Simulation summary

IrInGe (P4/nmm) / DFT-r2SCAN / unscreened plasma energy of free electrons 6.32 eV / least unscreened plasma energy over polarisations 5.64 eV / lowest plasmon 14.98 eV / plasmonic quality −ε1/ε2 at 633 nm 0.54 / sunlight absorbed by an opaque piece 34 % / daylight through a 10 nm film 38 %
monoclinic La4B2N5 (C2/m) / DFT-r2SCAN / unscreened plasma energy of free electrons 1.98 eV / least unscreened plasma energy over polarisations 1.04 eV / lowest plasmon 0.86 eV / interband onset 0.87 eV / width of clear window above plasmon 0.01 eV / sunlight absorbed by an opaque piece 73 %
monoclinic BaRhSn (C2/m) / DFT-r2SCAN / unscreened plasma energy of free electrons 2.32 eV / least unscreened plasma energy over polarisations 1.38 eV / lowest plasmon 10.62 eV / sunlight absorbed by an opaque piece 50 % / daylight through a 10 nm film 34 % / width of hyperbolic range 0.00 eV
tetragonal Sr2Rh4ZnAs3 (P-4m2) / DFT-r2SCAN / unscreened plasma energy of free electrons 3.58 eV / least unscreened plasma energy over polarisations 3.41 eV / lowest plasmon 14.36 eV / plasmonic quality −ε1/ε2 at 633 nm 0.03 / sunlight absorbed by an opaque piece 44 % / daylight through a 10 nm film 29 %
hexagonal HfTa2B6 (P6/mmm) / DFT-r2SCAN / unscreened plasma energy of free electrons 7.72 eV / least unscreened plasma energy over polarisations 7.59 eV / lowest plasmon 23.86 eV / plasmonic quality −ε1/ε2 at 633 nm 0.79 / sunlight absorbed by an opaque piece 29 % / daylight through a 10 nm film 32 %
monoclinic Pd6AgAu2 (C2/m) / DFT-r2SCAN / unscreened plasma energy of free electrons 4.58 eV / least unscreened plasma energy over polarisations 4.17 eV / plasmonic quality −ε1/ε2 at 633 nm 0.61 / sunlight absorbed by an opaque piece 31 % / daylight through a 10 nm film 27 % / width of hyperbolic range 0.00 eV
tetragonal BaPdInSi2 (I4mm) / DFT-r2SCAN / unscreened plasma energy of free electrons 4.22 eV / least unscreened plasma energy over polarisations 4.15 eV / lowest plasmon 12.25 eV / plasmonic quality −ε1/ε2 at 633 nm 0.42 / sunlight absorbed by an opaque piece 38 % / daylight through a 10 nm film 37 %
LuNiP (P63/mmc) / DFT-r2SCAN / unscreened plasma energy of free electrons 3.94 eV / least unscreened plasma energy over polarisations 3.69 eV / lowest plasmon 17.63 eV / sunlight absorbed by an opaque piece 53 % / daylight through a 10 nm film 37 % / width of hyperbolic range 0.00 eV